First-principles data

When an O vacancy in monoclinic PdSeO3 [P2_1/m, No. 11] (4f (0.3, 0.54, 0.29), μi fixed by equilibrium with the decomposition products) is calculated with r²SCAN+rVV10 with HSE06 band edges, the formation energy E_f of the defect with charge 0 for a Fermi level at the top of the valence band is 0.88 eV and the formation energy E_f of the defect with charge -1 for a Fermi level at the top of the valence band is 3.25 eV.
When monolayer GaTe on NbSe2 is calculated with r²SCAN+rVV10 with HSE06 band edges (remark: this method failed a lab check: a barrier's change between two contacts, against spectra), the Schottky barrier height for electrons is 1.65 eV and the Schottky barrier height for holes is 0.469 eV.
We ran DFT (r2SCAN) on KSrNb2O6F [Immm] and found that its calculated density is 4.27 g cm⁻³, its energy above the convex hull of competing phases is 1 meV per atom and its atomization energy per atom is 6.16 eV per atom.
When a neutral N vacancy in BaSi7N10 [Pc] (site 2a at 0.22 0.16 0.34, N-rich) is calculated with DFT (r2SCAN), the defect formation energy is 4.75 eV.
We ran DFT (r2SCAN) on rhombohedral GaZn3B6PO12 [R3m, No. 160] and found that its isochoric specific heat capacity (298 K) is 0.588 kJ/(kg K).
We ran r²SCAN+rVV10 on monoclinic AuNaTe2 [P2_1/c, No. 14] and found that its ΔHf is -0.47 eV per atom.
We ran r²SCAN + spin-orbit coupling on electrons in Mg2ZnO3 [Cmc21] and found that its Seebeck coefficient at 900 K and a carrier concentration of 1e+18 cm⁻³ is -498 μV K⁻¹, its Seebeck coefficient at 900 K and a carrier concentration of 1e+19 cm⁻³ is -303 μV K⁻¹ and its Seebeck coefficient at 900 K and a carrier concentration of 1e+20 cm⁻³ is -129 μV K⁻¹.
We ran DFT (r2SCAN) on trigonal Cd2Cr2C [P-3m1, No. 164] and found that its maximum on-site magnetic moment is 2.05 Bohr magnetons, its spontaneous magnetization is 0.00 T, its modulus of the electron spin polarization P(EF) is 0.00 % and its energetic preference for ferromagnetism over the lowest-lying alternative ordering is -174 meV per magnetic atom.
We ran r²SCAN+rVV10 on triclinic C12H8MnN2Se3Sn [P-1, No. 2] and found that its Pugh ratio (K/G) is 2.36, its longitudinal wave velocity is 2.70 km/s, its transverse acoustic velocity is 1.40 km/s, its average speed of sound is 1.57 km/s, its Debye temp. is 194 K and its minimum lattice contribution to the thermal conductivity is 0.53 W m-1 K-1.
When tetragonal Cd2TeSe [P-4m2, No. 115] is calculated with r²SCAN and r²SCAN+rVV10, the static dielectric constant is 10.4.
We ran r²SCAN+D3(BJ) on monoclinic PtSnS2Se2 [C2/m, No. 12] (uniaxially strained by +1.6% along [001], zero transverse strain) and found that its lowest ω_opt(Γ) (< 0 if imaginary) is 87.53 cm^-1.
When NdCr2Si2 [I4/mmm] is calculated with DFT (r2SCAN) (remark: 4f moments left out), the log-log slope of magnetic moment versus volume is 0.88 and the B is 96.7 GPa.
We ran r²SCAN+rVV10 on rhombohedral Sn3BiTe4 [R-3m, No. 166] and found that its number of electrons in occupied 5p states per Sn atom is 2.0, its number of electrons in occupied 5s states per Te atom is 1.8, its EF-referenced center of mass of the occupied Te 5s partial DOS is -11.99 eV, its number of electrons in occupied 5p states per Te atom is 4.3 and its EF-referenced center of mass of the occupied Te 5p partial DOS is -3.56 eV.
We ran HISS on tetragonal TiGeO4 [I-4m2, No. 119] (under biaxial strain of -3.6% in the (110) plane) (remark: without LO-TO splitting) and found that its highest optical phonon frequency at Γ is 820 cm^-1.
We ran PBEsol+U on hexagonal ZnEuSi [P6_3/mmc, No. 194] and found that its DOS within ~0.2 eV of EF is 0.282 states/eV per atom, its near-EF spin polarization is 64.66 % and its largest atomic spin magnetic moment is 6.720 Bohr magnetons.
Experimentally, GeBi2Te4 (R-3m) has a band gap of 0.2 eV (0 K). When rhombohedral GeBi2Te4 [R-3m, No. 166] is calculated with B1WC, the calculated band-gap energy is 1.18 eV.
We ran r²SCAN + spin-orbit coupling on monoclinic Bi3AsSe3 [P2_1/m, No. 11] (remark: The undoped crystal's own electrons and holes change the coefficient by 10 μV/K or more up to 10¹⁹ per cm³ at 300 K, up to 10²⁰ at 600 K and up to 10²⁰ at 900 K, and the second set's often at heavier doping and lower temperature too. Those values, of which some even have their sign reversed, hang on the gap, and on giving electrons and holes the same relaxation time. r2SCAN usually makes a gap too narrow. HSE06 gives these bands a gap of 0.04 eV) and found that its zero-doping Seebeck coefficient at room temperature in the third most conductive principal direction is -126 μV K⁻¹, its zero-doping Seebeck coefficient at 600 K in the third most conductive principal direction is 84 μV K⁻¹ and its zero-doping Seebeck coefficient at 900 K in the third most conductive principal direction is 77 μV K⁻¹.
We ran rVV10 on Nb2MoReS8 [P3m1] and found that its V/N is 19.3 Å³ per atom.
We ran DFT (r2SCAN) on La2NiCu3As4 [P-4m2] and found that its Vzz at the La nucleus is -1.01 ×10²¹ V/m², its electric field gradient asymmetry η at the lanthanum nucleus is 0.46, its modulus of the lanthanum nuclear quadrupole coupling e²Qq/h is 5.03 MHz, its frequency of the uppermost La NQR line is 1.05 MHz, its Vzz at the Ni nucleus is 0.66 ×10²¹ V/m² and its electric field gradient asymmetry η at the nickel nucleus is 0.00.
We ran DFT (r2SCAN) on tetragonal InHfMg2 [P4/mmm, No. 123] and found that its imaginary part of the interband dielectric function at 0.5 eV is 28, its imaginary part of the interband dielectric function at 0.75 eV is 23, its imaginary part of the interband dielectric function at 1 eV is 25, its imaginary part of the interband dielectric function at 1.25 eV is 27, its imaginary part of the interband dielectric function at 1.5 eV is 25 and its imaginary part of the interband dielectric function at 2 eV is 19.
We ran r²SCAN+rVV10 on monoclinic AuRbBr3 [C2/m, No. 12] and found that its shortest Au–Br distance is 2.44 Å and its shortest Rb–Br distance is 3.47 Å.
When monoclinic Al2PtPd [P2_1, No. 4] is calculated with DFT (r2SCAN), the elastic stiffness constant C11 is 302 GPa, the elastic stiffness constant C12 is 128 GPa, the elastic stiffness constant C13 is 125 GPa, the elastic stiffness constant C22 is 300 GPa, the elastic stiffness constant C23 is 130 GPa and the elastic stiffness constant C33 is 302 GPa.
When rhombohedral Ni6La6P16S (13-41) [R3m, No. 160] (spin polarization neglected) is calculated with DFT (r2SCAN), the surface formation energy is 1.12 J/m^2.
We ran r²SCAN+U+rVV10 on NaFe3Cl9 [Cc] and found that its energy above hull (E_hull) is 100 meV per atom and its calculated density is 2.34 g cm⁻³.
We ran r²SCAN+D4 on trigonal Ga5In3Se5S3 [P3m1, No. 156] and found that its orientationally averaged effective hole mass (harmonic average) is 0.384 mₑ.
We ran DFT (r2SCAN) on SrSbO2Cl [Cmcm] (at 300 K) and found that its ω at 50% κph accumulation is 67 cm^-1 and its ω at 90% κph accumulation is 367 cm^-1.
When cubic ZnAgRhY [F-43m, No. 216] is calculated with DFT (PBEsol), the ΔHf is -0.36 eV per atom.
When cubic NiTa3 [Pm-3n, No. 223] is calculated with DFT (PBEsol), the lowest ω_opt(Γ) (< 0 if imaginary) is 90.14 cm^-1.
We ran hybrid DFT (HSE06) on an In vacancy in rhombohedral ScInB2O6 [R-3, No. 148] and found that its trap level Et − Ev (+1/0) is 1.00 eV, its trap depth Ec − Et (+1/0) is 4.98 eV, its trap level Et − Ev (−2/−3) is 1.66 eV and its trap depth Ec − Et (−2/−3) is 4.32 eV.
We ran DFT (r2SCAN) on hexagonal Sc4SiN3 (10-12) [P6_3/mmc, No. 194] and found that its surface formation energy is 1.86 J/m^2.
When CaFe2O4 [I41/amd] is calculated with r²SCAN+U shifted to the HSE06 gap, the static refractive index n(0) is 2.07, the ε∞ is 4.30, the refractive index n (λ = 589 nm) is 2.16, the long-wavelength birefringence is 0.005, the birefringence at 589 nm is 0.004 and the Abbe coefficient is 15.
We ran DFT (r2SCAN) on Sc2ZnGe2 [P4/mbm] and found that its maximum ρλ over the transport axes is 25.6 ×10⁻¹⁶ Ω m².